DFT results

r²SCAN+rVV10 run on K3Tl3AgBr8 (C2/m) finished: net magnetization = 0.00 Bohr magnetons per atom
DFT (PBEsol) run on LuPO4 (I41/a), (001) surface, 8.2 Å film finished: surface IP = 7.30 eV